Calculated properties

1. trigonal La3Ga5TaO14 (P321): r2SCAN (remark: has imaginary modes) maximum imaginary frequency in the phonon spectrum (given as negative) -27 cm⁻¹
2. monoclinic BaYGaS4 (P21/m): r²SCAN+rVV10 (remark: has imaginary modes) maximum imaginary frequency in the phonon spectrum (given as negative) -80 cm⁻¹, frequency of the highest phonon mode 425 cm⁻¹, highest longitudinal-optic mode frequency at the Brillouin zone centre 425 cm⁻¹
3. orthorhombic SiOF2 (Pnna): r²SCAN+rVV10 (remark: has imaginary modes) maximum imaginary frequency in the phonon spectrum (given as negative) -24 cm⁻¹, frequency of the highest phonon mode 1178 cm⁻¹
4. Ta3O7F (Cmmm): r2SCAN (remark: has imaginary modes) maximum imaginary frequency in the phonon spectrum (given as negative) -66 cm⁻¹, frequency of the highest phonon mode 971 cm⁻¹, highest longitudinal-optic mode frequency at the Brillouin zone centre 971 cm⁻¹
5. orthorhombic CuInZrSeS2 (Cmcm): r2SCAN (remark: has imaginary modes) maximum imaginary frequency in the phonon spectrum (given as negative) -18 cm⁻¹, frequency of the highest phonon mode 317 cm⁻¹, highest longitudinal-optic mode frequency at the Brillouin zone centre 317 cm⁻¹